Calculated properties

formula & symmetry & case & method & remark & result & experiment \\
\hline
orthorhombic ordered Rb$_{0.5}$K$_{0.5}$PbF$_{3}$ & Amm2 & - & r2SCAN & - & lead 6p occupation number per atom 0.7; centroid of the occupied Pb 6p PDOS (E$_{VBM}$ = 0) -3.58 eV; fluorine 2p occupation number per atom 5.7; centroid of the occupied F 2p PDOS (E$_{VBM}$ = 0) -3.09 eV & - \\
interface between crystalline Hf$_{3}$ZrC$_{4}$ and a-ZrO$_{2}$ & - & - & r2SCAN with HSE06 band edges & a learned potential made the glass; doubtful & Schottky barrier Φ$_{p}$ 3.422 eV & - \\
orthorhombic BiCuS$_{3}$Sr & Cmcm & - & r2SCAN & doubtful & hole eff. mass (directional harmonic avg.) 1.937 m₀ & - \\
tetragonal Ti$_{3}$Zn$_{2}$ & I4/mmm & - & r2SCAN & - & net magnetic moment μ 0.1 μ_B/atom & - \\
orthorhombic Ag$_{2}$MnSbSe$_{4}$ & Pmn2$_{1}$ & - & r2SCAN+rVV10 & - & antimony electric field gradient (V$_{zz}$) 1.39 ×10²¹ V/m²; η$_{Q}$(Sb) 0.12; magnitude of e²qQ/h at the Sb site 18.3 MHz; highest ν$_{NQR}$(Sb) 5.46 MHz & - \\
Tl2MnSnSe4 & I-42m & - & r2SCAN+rVV10 & - & electron DOS effective mass 0.42 m₀; electron effective density of states (Nc) at 300 K 6.8e+18 cm^-3; ΔE to next CB (same spin) 0.83 eV; valence-band hole effective mass 0.61 m₀; m*$_{DOS}$,h 0.77 m₀; effective density of states for holes at T = 300 K 1.7e+19 cm^-3 & - \\
Mg2MoO4(SeO3) & P21 & - & r2SCAN & signs depend on the cell's orientation & r22 Pockels coefficient 0.16 pm/V; r43 Pockels coefficient -0.05 pm/V & - \\
Mg4NF5 & C2/m & - & r2SCAN & - & one-dimensional rms displacement of Mg atoms at 298 K 0.085 Å; one-dimensional rms displacement of N atoms at 298 K 0.076 Å; one-dimensional rms displacement of F atoms at 298 K 0.104 Å & - \\
CuInSiS4 & I-4 & F on S's site & HSE06 & - & trap level E$_{t}$ − E$_{v}$ (+/0) 1.81 eV; donor ionization energy (+/0) 0.91 eV; acceptor ionization energy (0/-) 2.03 eV; trap depth E$_{c}$ − E$_{t}$ (0/-) 0.69 eV & - \\
tetragonal AgAuGa$_{2}$Te$_{4}$ & I$\bar{4}$ & holes & HSE06 + spin-orbit coupling & - & peak thermoelectric power factor per relaxation time at 300 K for a thermopower magnitude of 100 μV/K or more 4.1 ×10¹⁰ W/(m K² s); peak thermoelectric power factor per relaxation time at 600 K for a thermopower magnitude of 100 μV/K or more 15 ×10¹⁰ W/(m K² s) & - \\
tetragonal La$_{2}$O$_{4}$Pd & P4/ncc & T = 600 K & r2SCAN & - & median phonon MFP for thermal transport 32 nm; median group speed of heat-conducting phonon modes 2.4 km s⁻¹; median phonon lifetime (heat-carrying modes) 13 ps & - \\
tetragonal AuCuGa$_{2}$Te$_{4}$ & I$\bar{4}$ & - & r2SCAN+rVV10 and r2SCAN & - & maximum thickness-shear electromechanical coupling coefficient k² 0.2 %; largest effective transverse piezoelectric coefficient of a clamped film 0.11 C m⁻²; maximum harvesting FOM (e$_{31}$,f)²/(ε_0ε_r) 0.09 GPa & - \\
alpha-AlBaCaF$_{7}$ & - & - & r2SCAN & - & barium electric field gradient (V$_{zz}$) 8.14 ×10²¹ V/m²; η$_{Q}$(Ba) 0.62; magnitude of e²qQ/h at the Ba site 46.4 MHz; highest ν$_{NQR}$(Ba) 24.7 MHz; aluminum electric field gradient (V$_{zz}$) -0.30 ×10²¹ V/m²; η$_{Q}$(Al) 0.67 & - \\
CoIrAgAl3 & I4/mmm & - & PET-OMat-S (machine-learned potential) & - & lowest Γ-point phonon frequency excluding acoustic modes (imaginary reported as negative) 63.80 cm^-1 & - \\
wurtzite beryllium selenide & P6$_{3}$mc & +3% (11$\bar{2}$0) biaxial strain, out-of-plane dimension fixed & DD-r2SCANH & - & computed energy band gap 4.6 eV & unstrained BeSe (F-43m): band gap = 4.2 eV \\
BiIrTe & P213 & temperature: 600, bands: hse06, carriers: holes, doping: 19 & strained cells' levels (r2SCAN, without spin-orbit coupling) & - & DP constant for holes 1.6 eV & - \\